Calculated properties

When potassium octahydrotriborate (KB3H8) (Cmcm) is calculated with r2SCAN meta-GGA, the field gradient Vzz (K) is 1.10 ×10²¹ V/m², the field gradient's asymmetry (K) is 0.70, the quadrupole coupling size (K) is 1.60 MHz and the highest NQR line (K) is 0.864 MHz.

When RuRhLa2O8 (P-1) is calculated with r2SCAN meta-GGA, the field gradient Vzz (Ru) is 13.8 ×10²¹ V/m², the field gradient's asymmetry (Ru) is 0.79, the quadrupole coupling size (Ru) is 153 MHz and the highest NQR line (Ru) is 42.0 MHz.

We ran r2SCAN meta-GGA on NpBi2Li3Se6 (C2/m) and found that its field gradient Vzz (Bi) is -2.16 ×10²¹ V/m², its field gradient's asymmetry (Bi) is 0.34, its quadrupole coupling size (Bi) is 22.1 MHz and its highest NQR line (Bi) is 3.64 MHz.

We ran r2SCAN meta-GGA on AmRa2B6O12 (R-3) and found that its field gradient Vzz (Ra) is 26.1 ×10²¹ V/m², its field gradient's asymmetry (Ra) is 0.00, its field gradient Vzz (B) is 2.51 ×10²¹ V/m², its field gradient's asymmetry (B) is 0.64, its quadrupole coupling size (B) is 2.46 MHz and its highest NQR line (B) is 1.31 MHz.

We ran r2SCAN+rVV10 on RhFr4O4 (C2/m) and found that its field gradient Vzz (Rh) is 11.8 ×10²¹ V/m², its field gradient's asymmetry (Rh) is 0.04, its field gradient Vzz (O) is -6.94 ×10²¹ V/m², its field gradient's asymmetry (O) is 0.06, its quadrupole coupling size (O) is 4.30 MHz and its highest NQR line (O) is 1.29 MHz.

When NaSeO2Br (P21/m) is calculated with r2SCAN meta-GGA, the field gradient Vzz (Br) is 4.07 ×10²¹ V/m², the field gradient's asymmetry (Br) is 0.46, the quadrupole coupling size (Br) is 30.4 MHz and the highest NQR line (Br) is 15.7 MHz.

We ran r2SCAN+rVV10 on Rb2ZnPH (P21/m) and found that its field gradient Vzz (Zn) is 15.7 ×10²¹ V/m², its field gradient's asymmetry (Zn) is 0.36, its quadrupole coupling size (Zn) is 46.4 MHz, its highest NQR line (Zn) is 13.6 MHz, its field gradient Vzz (P) is 2.37 ×10²¹ V/m² and its field gradient's asymmetry (P) is 0.41.

When AlNiTa (Imma) is calculated with r2SCAN meta-GGA, the field gradient Vzz (Ta) is -6.02 ×10²¹ V/m², the field gradient's asymmetry (Ta) is 0.82, the quadrupole coupling size (Ta) is 461 MHz, the highest NQR line (Ta) is 91.7 MHz, the field gradient Vzz (Ni) is -1.93 ×10²¹ V/m² and the field gradient's asymmetry (Ni) is 0.89.